First-principles data

Formula, Theory, Remark, Electron barrier [eV], Hole barrier [eV]
GaAs(001)/YIr₂ interface, r2SCAN with HSE06 band edges, this method failed its lab check, 0.39, 0.84